First-principles data

At the r²SCAN level, cubic LaPdCu4 [F-43m, #216] shows a mass density of 9.00 g/cm^3, an energy relative to competing phases of 56 meV/atom, an energy of cohesion of 4.20 eV per atom and a DOS(EF) of 0.64 per eV per atom.

At the r²SCAN level, alpha-Mg3Bi2 [P-3m1] shows a mass density of 5.87 g/cm^3, an energy relative to competing phases of 10 meV/atom and an energy of cohesion of 2.25 eV per atom. Measurements on it find a density of 5.945 g/cm³ (298 K).

At the r²SCAN+rVV10 level, rhombohedral InZr2NS2 [R-3m, #166] shows a mass density of 5.45 g/cm^3, an energy relative to competing phases of 93 meV/atom, an energy of cohesion of 5.80 eV per atom and a DOS(EF) of 0.28 per eV per atom.

At the r²SCAN+rVV10 level, tetragonal CoMnS2 [I-42d, #122] shows a mass density of 3.86 g/cm^3, an energy relative to competing phases of 4 meV/atom and an energy of cohesion of 4.44 eV per atom.

At the GGA-PBE level, Lu2CdS4 thiospinel shows a mass density of 5.70 g/cm^3, an energy relative to competing phases of -14 meV/atom and an energy of cohesion of 4.70 eV per atom. Measurements on Lu2CdS4 (Fd-3m) find a density of 5.91 g/cm³ (spinel, X-ray density).

According to GGA-PBE, tetragonal VNi [P4/mmm, #123] has a mass density of 7.65 g/cm^3, an energy relative to competing phases of 22 meV/atom, an energy of cohesion of 5.26 eV per atom and a DOS(EF) of 0.97 per eV per atom.

At the GGA-PBEsol level, Pd ((001) in-plane biaxial strain of -2%) shows a mass density of 12.27 g/cm^3, a mean nearest-neighbor separation of 2.686 Å, a smallest first-neighbour distance of palladium of 2.686 Å, a longest Pd bond length in the first coordination shell of 2.756 Å and a strain component in the direction normal to (001) of 3.014 %. Measurements on unstrained Pd (cubic, Fm-3m) find a density of 12 g/cm³ (293 K).

At the r²SCAN level, hexagonal HfS [P63/mmc, #194] shows a mass density of 10.31 g/cm^3, an energy of cohesion of 6.20 eV per atom and a DOS(EF) of 0.326 per eV per atom.

According to GGA-PBE, Nb5S8 [R3m] has a mass density of 4.96 g/cm^3, an energy relative to competing phases of 19 meV/atom, an energy of cohesion of 5.71 eV per atom and a DOS(EF) of 0.47 per eV per atom.

According to GGA-PBE, hexagonal LaRhP [P63/mmc, #194] has a mass density of 7.27 g/cm^3, an energy relative to competing phases of 21 meV/atom, an energy of cohesion of 5.73 eV per atom and a DOS(EF) of 0.89 per eV per atom.

According to r²SCAN+rVV10, triclinic BiTe2Br4 [P-1, #2] has a mass density of 5.29 g/cm^3, an energy relative to competing phases of 18 meV/atom and an energy of cohesion of 2.45 eV per atom.

According to r²SCAN+rVV10, tetragonal NaSc4Se5 [I4/m, #87] has a mass density of 4.80 g/cm^3, an energy relative to competing phases of 25 meV/atom, an energy of cohesion of 4.98 eV per atom and a DOS(EF) of 0.39 per eV per atom.